Q: What does PBEsol give for B2 CoTi (space group Pm-3m)?
A: The net magnetic moment is 0.68 μB per formula unit.